Computed values

Compound	Space group	Case	Theory	Remark	Result
Ta2Zr2GeSi	P4mm	on the lattice of Ta2V2GeSi	r²SCAN	-	electronic DOS in a window of about ±0.2 eV centered on the Fermi energy 0.497 states/eV per atom
PtAgF₆	R3̄	-	MVS	-	electronic DOS in a window of about ±0.2 eV centered on the Fermi energy 1.075 states/eV per atom
Y₂Sc₂O	P4/mmm	pressure: 8 GPa	LDA	-	electronic DOS in a window of about ±0.2 eV centered on the Fermi energy 0.977 states/eV per atom
D1a WNi₄	-	(110) plane strained biaxially by +3%	WC	-	electronic DOS in a window of about ±0.2 eV centered on the Fermi energy 0.980 states/eV per atom
Nb₄V₂Mo₃	P3̄m1	-	OFR2	-	electronic DOS in a window of about ±0.2 eV centered on the Fermi energy 1.069 states/eV per atom
TiZr₃Ga₂	Fmm2	-	HSE12	-	electronic DOS in a window of about ±0.2 eV centered on the Fermi energy 0.667 states/eV per atom
WCo3Al2	P4/mmm	-	GGA-PBEsol	-	electronic DOS in a window of about ±0.2 eV centered on the Fermi energy 0.473 states/eV per atom
ScOs₂	Fd3̄m	-	WC	-	electronic DOS in a window of about ±0.2 eV centered on the Fermi energy 0.970 states/eV per atom
ScNb2Mn3	P4/mmm	-	LDA	doubtful: the result may owe much to the strain of another method's geometry	electronic DOS in a window of about ±0.2 eV centered on the Fermi energy 0.932 states/eV per atom; spin polarization P close to the Fermi level -48.31 %; highest spin magnetic moment among all atomic sites 0.971 μ_B
Y₂SiSe	P4/mmm	-	r2SCAN+SOC	-	electronic DOS in a window of about ±0.2 eV centered on the Fermi energy 0.180 states/eV per atom; Fermi velocity averaged over the Fermi surface 5.666 10⁵ m/s
Cr₃Pd₂	I4/mmm	-	MS-B86bl	-	electronic DOS in a window of about ±0.2 eV centered on the Fermi energy 0.954 states/eV per atom
ScGaAl	-	(001) film, about 8 Å thick (on the ordered crystal's own axes), with Cd for the outermost Ga	LDA	-	electronic DOS in a window of about ±0.2 eV centered on the Fermi energy 0.873 states/eV per atom
K₂TaRuO₆	Fm3̄m	-	r²SCAN	not the ground state; doubtful: the cells may be in different spin or electronic states, so their differences needn't come from the stated change	electronic DOS in a window of about ±0.2 eV centered on the Fermi energy 0.177 states/eV per atom
SrIrO₃	Imma	-	HSE06	-	electronic DOS in a window of about ±0.2 eV centered on the Fermi energy 0.300 states/eV per atom
TaCo4Ge5	P4/mmm	-	GGA-PBEsol	-	electronic DOS in a window of about ±0.2 eV centered on the Fermi energy 0.744 states/eV per atom; spin polarization P close to the Fermi level -40.44 %; highest spin magnetic moment among all atomic sites 0.758 μ_B
MoTe2F	R-3m	on the lattice of CrTe2F	WC	-	electronic DOS in a window of about ±0.2 eV centered on the Fermi energy 0.774 states/eV per atom; Fermi velocity averaged over the Fermi surface 3.291 10⁵ m/s; spin polarization P close to the Fermi level -3.55 %; highest spin magnetic moment among all atomic sites 1.020 μ_B
W₆PtAl	Pm3̄	-	r2SCAN+SOC	doubtful	electronic DOS in a window of about ±0.2 eV centered on the Fermi energy 0.406 states/eV per atom
La₅LuIn₂N₂	I4/mmm	-	r²SCAN	-	electronic DOS in a window of about ±0.2 eV centered on the Fermi energy 0.470 states/eV per atom
Co₂Cu₃Al₂	R3m	-	GGA-PBEsol	-	electronic DOS in a window of about ±0.2 eV centered on the Fermi energy 0.758 states/eV per atom; spin polarization P close to the Fermi level -47.85 %; highest spin magnetic moment among all atomic sites 1.677 μ_B
AuCrTe₂ (112̄0)	R3̄m	t_film = 3.9 Å	AM05	-	electronic DOS in a window of about ±0.2 eV centered on the Fermi energy 0.435 states/eV per atom; spin polarization P close to the Fermi level 100 %; highest spin magnetic moment among all atomic sites 3.274 μ_B
K₂TaCl₆	Fm3̄m	(110) plane strained biaxially by -1%	GGA-PBEsol	-	electronic DOS in a window of about ±0.2 eV centered on the Fermi energy 0.867 states/eV per atom; strain energy 1.049 meV atom⁻¹; ⟨σ∥⟩ (tension positive) -0.352 GPa
Sr2Rh2GeSi	P4mm	-3% biaxial strain in the (001) plane, other dimensions held	HSE06	-	electronic DOS in a window of about ±0.2 eV centered on the Fermi energy 0.374 states/eV per atom
WPtNi₂	I4̄m2	-	GGA-PBEsol	-	electronic DOS in a window of about ±0.2 eV centered on the Fermi energy 0.660 states/eV per atom; Fermi velocity averaged over the Fermi surface 3.128 10⁵ m/s; Hill-averaged shear modulus GH 113.4 GPa; E_Hill 301.3 GPa; stiffness matrix element C11 368.7 GPa; stiffness matrix element C12 267.7 GPa
RhCu2Al3	P-3m1	-	HSE03+SOC	-	electronic DOS in a window of about ±0.2 eV centered on the Fermi energy 0.186 states/eV per atom